| formula | symmetry | case | theory | result |
|---|---|---|---|---|
| LaYGa2 | Amm2 | - | r2SCAN meta-GGA | average atomic basin volume of lanthanum from Bader analysis 25.8 Å3; average atomic basin volume of yttrium from Bader analysis 19.3 Å3; average atomic basin volume of gallium from Bader analysis 29.8 Å3 |
| Sc2Rh2Zn | C2/c | - | r2SCAN meta-GGA | EFG V_zz (Sc) 3.02 ×10²¹ V/m²; asymmetry parameter η of the Sc EFG tensor 0.40; Sc quadrupolar coupling magnitude 16.1 MHz; highest nuclear quadrupole resonance frequency of scandium 3.39 MHz; EFG V_zz (Rh) -15.2 ×10²¹ V/m²; asymmetry parameter η of the Rh EFG tensor 0.60 |
| Na3AgAu2F6 | C2/m | - | DFT (PBEsol) | V/N 14.9 Å3/atom |
| B2 YIn | Pm-3m | neutral In vacancy, 32-atom cell | DFT (PBEsol) | D(E) averaged from about 0.4 eV below to about 0.4 eV above E_F 0.622 states/eV per atom |